{"formula": "HgZn2Te3", "sg": "Cc", "case": "Fe replacing Zn, position 4a, x/a = 0.0, y/b = 0.42, z/c = 0.0", "xc": "r2SCAN+rVV10 with HSE06 band edges", "remark": "further charges may be stable", "ZPL energy for electron capture by the +1 charge state [eV]": 1.13, "relaxation energy E_rel (electron capture, initial charge +1) [eV]": 0.11, "peak emission energy Eem for electron capture at charge +1 (if radiative) [eV]": 1.02, "photoluminescence linewidth at room temperature for recombination of a conduction-band electron with the defect in charge state +1 [eV]": 0.17}
{"formula": "NaNi34Zn23GaGe5", "sg": "Cmmm", "xc": "r²SCAN", "mass per unit volume [g/cm³]": 8.78, "signed distance to the hull of all other phases (positive above) [meV atom⁻¹]": 54, "crystal binding energy relative to isolated atoms [eV per atom]": 3.57, "total DOS at the Fermi energy [per eV per atom]": 0.40}
{"formula": "Zr6MnBi2", "sg": "P-62m", "xc": "r²SCAN", "(ρλ)_max (worst transport axis) [×10⁻¹⁶ Ω m²]": 115}
{"formula": "Ba3Ag2S4", "sg": "C2/m", "xc": "r2SCAN+rVV10", "CBM effective mass [m₀]": 0.39}